DFT results

| formula | space group | functional | remark | result |
|---|---|---|---|---|
| hydrogen bromide phase III | - | r2SCAN+rVV10 | - | elastic tensor component C44 12.5 GPa; elastic tensor component C55 5.1 GPa; elastic tensor component C66 6.0 GPa |
| orthorhombic LaCuAl4 | No. 63 | r²SCAN | - | elastic tensor component C11 166 GPa; elastic tensor component C12 36.8 GPa; elastic tensor component C13 58.8 GPa; elastic tensor component C22 171 GPa; elastic tensor component C23 36.4 GPa; elastic tensor component C33 149 GPa |
| Ca4Nb2O9 | P21/c | r²SCAN | - | elastic tensor component C11 230 GPa; elastic tensor component C12 85.1 GPa; elastic tensor component C13 74.8 GPa; elastic tensor component C22 228 GPa; elastic tensor component C23 84.2 GPa; elastic tensor component C33 229 GPa |
| triclinic Ba4Ge2Te5Se3 | No. 1 | r2SCAN+rVV10 | - | elastic tensor component C44 19.5 GPa; elastic tensor component C55 17.3 GPa; elastic tensor component C66 9.7 GPa; elastic tensor component C14 0.8 GPa; elastic tensor component C15 -1.1 GPa; elastic tensor component C16 -1.5 GPa |
| rhombohedral Mg4PdAg2 | No. 166 | r²SCAN | - | elastic tensor component C11 104 GPa; elastic tensor component C12 50.6 GPa; elastic tensor component C13 42.0 GPa; elastic tensor component C33 97.2 GPa; elastic tensor component C44 29.0 GPa; elastic tensor component C14 -1.3 GPa |
| tetragonal K2HgSnSe4 | No. 121 | r2SCAN+rVV10 | - | elastic tensor component C11 44.4 GPa; elastic tensor component C12 14.6 GPa; elastic tensor component C13 11.7 GPa; elastic tensor component C33 71.4 GPa; elastic tensor component C44 12.2 GPa; elastic tensor component C66 13.8 GPa |
| tetragonal La2MgIr4Ga3 | No. 115 | r²SCAN | - | elastic tensor component C11 192 GPa; elastic tensor component C12 82.2 GPa; elastic tensor component C13 115 GPa; elastic tensor component C33 181 GPa; elastic tensor component C44 32.7 GPa; elastic tensor component C66 44.0 GPa |
| monoclinic Sc4N2S3 | No. 12 | r²SCAN | - | elastic tensor component C46 -2.5 GPa |
| tetragonal LaRhP | No. 109 | r²SCAN | - | elastic tensor component C11 169 GPa; elastic tensor component C12 91.1 GPa; elastic tensor component C13 101 GPa; elastic tensor component C33 201 GPa; elastic tensor component C44 36.7 GPa; elastic tensor component C66 43.9 GPa |
| monoclinic CoMnSc2O6 | No. 14 | r2SCAN+U | - | elastic tensor component C11 333 GPa; elastic tensor component C12 149 GPa; elastic tensor component C13 123 GPa; elastic tensor component C22 414 GPa; elastic tensor component C23 155 GPa; elastic tensor component C33 202 GPa |
| C13H14O4 | P-1 | r2SCAN+rVV10 | - | elastic tensor component C45 3.0 GPa; elastic tensor component C46 1.5 GPa; elastic tensor component C56 -0.3 GPa |
| monoclinic PbU2S5 | No. 14 | r²SCAN | - | elastic tensor component C46 -0.5 GPa |
| orthorhombic Pd4Au3 | No. 71 | r²SCAN | - | elastic tensor component C44 70.7 GPa; elastic tensor component C55 16.9 GPa; elastic tensor component C66 72.4 GPa |
| orthorhombic YSc2RhAl3Si2 | No. 38 | r²SCAN | - | elastic tensor component C44 72.6 GPa; elastic tensor component C55 106 GPa; elastic tensor component C66 105 GPa |
| tetragonal Y5AuZn4 | No. 123 | r²SCAN | - | elastic tensor component C11 108 GPa; elastic tensor component C12 52.0 GPa; elastic tensor component C13 51.2 GPa; elastic tensor component C33 104 GPa; elastic tensor component C44 46.7 GPa; elastic tensor component C66 48.3 GPa |
| rhombohedral Sc4Pt2ZnGa | No. 166 | r²SCAN | - | elastic tensor component C11 191 GPa; elastic tensor component C12 85.1 GPa; elastic tensor component C13 75.9 GPa; elastic tensor component C33 193 GPa; elastic tensor component C44 43.6 GPa; elastic tensor component C14 -13.3 GPa |
| trigonal Ti3O | No. 149 | r²SCAN | - | elastic tensor component C11 257 GPa; elastic tensor component C12 140 GPa; elastic tensor component C13 91.5 GPa; elastic tensor component C33 339 GPa; elastic tensor component C44 97.4 GPa; elastic tensor component C15 -33.8 GPa |
| triclinic C30H32N2O2S2Si2 | No. 2 | r2SCAN+rVV10 | - | elastic tensor component C44 2.5 GPa; elastic tensor component C55 9.4 GPa; elastic tensor component C66 5.2 GPa; elastic tensor component C14 0.8 GPa; elastic tensor component C15 6.7 GPa; elastic tensor component C16 -0.2 GPa |
| HfPd9Cu2 | P4/mmm | r²SCAN | - | elastic tensor component C11 223 GPa; elastic tensor component C12 153 GPa; elastic tensor component C13 161 GPa; elastic tensor component C33 216 GPa; elastic tensor component C44 88.4 GPa; elastic tensor component C66 77.6 GPa |
| trigonal La2MgCu3 | No. 164 | r²SCAN | elastically unstable | elastic tensor component C11 57.9 GPa; elastic tensor component C12 73.2 GPa; elastic tensor component C13 37.6 GPa; elastic tensor component C33 80.8 GPa; elastic tensor component C44 18.4 GPa; elastic tensor component C14 -9.8 GPa |
| triclinic Cs6U5O12(AsO4)4 | No. 2 | r²SCAN | - | elastic tensor component C44 33.0 GPa; elastic tensor component C55 16.4 GPa; elastic tensor component C66 9.3 GPa; elastic tensor component C14 0.9 GPa; elastic tensor component C15 -4.8 GPa; elastic tensor component C16 2.5 GPa |
| rhombohedral FeSb3(PO4)6 | No. 146 | r2SCAN+U | - | elastic tensor component C15 3.2 GPa |
| orthorhombic BaMg6Zn6 | No. 71 | r²SCAN | - | elastic tensor component C11 108 GPa; elastic tensor component C12 25.8 GPa; elastic tensor component C13 21.6 GPa; elastic tensor component C22 99.9 GPa; elastic tensor component C23 16.4 GPa; elastic tensor component C33 115 GPa |
| tetragonal Sr3CaMn2FeO10 | No. 107 | r2SCAN+U | - | elastic tensor component C11 288 GPa; elastic tensor component C12 80.1 GPa; elastic tensor component C13 94.0 GPa; elastic tensor component C33 267 GPa; elastic tensor component C44 85.5 GPa; elastic tensor component C66 108 GPa |
| orthorhombic NbRu5 | No. 65 | r²SCAN | - | elastic tensor component C44 173 GPa; elastic tensor component C55 178 GPa; elastic tensor component C66 165 GPa |
| tetragonal TbOs2Si2 | No. 139 | r²SCAN | - | elastic tensor component C11 301 GPa; elastic tensor component C12 107 GPa; elastic tensor component C13 129 GPa; elastic tensor component C33 263 GPa; elastic tensor component C44 92.0 GPa; elastic tensor component C66 120 GPa |
| tetragonal ZnBeSi2N4 | No. 82 | r²SCAN | - | elastic tensor component C16 -1.3 GPa |
| triclinic CoTe6O13 | No. 2 | r2SCAN+U | - | elastic tensor component C44 33.8 GPa; elastic tensor component C55 37.5 GPa; elastic tensor component C66 38.0 GPa; elastic tensor component C14 10.5 GPa; elastic tensor component C15 -4.3 GPa; elastic tensor component C16 6.0 GPa |
| monoclinic CoCrSe4 | No. 10 | r2SCAN+rVV10 | - | elastic tensor component C46 7.0 GPa |
| monoclinic Sr2Ga2SiO7 | No. 4 | r²SCAN | - | elastic tensor component C46 -0.2 GPa |
| orthorhombic YAl2Sn2 | No. 63 | r²SCAN | elastically unstable | elastic tensor component C11 101 GPa; elastic tensor component C12 59.5 GPa; elastic tensor component C13 45.8 GPa; elastic tensor component C22 85.1 GPa; elastic tensor component C23 54.7 GPa; elastic tensor component C33 109 GPa |
| Zn2MnF6 | R3 | r2SCAN+U | - | elastic tensor component C11 92.0 GPa; elastic tensor component C12 46.7 GPa; elastic tensor component C13 40.9 GPa; elastic tensor component C33 86.8 GPa; elastic tensor component C44 28.7 GPa; elastic tensor component C14 -4.7 GPa |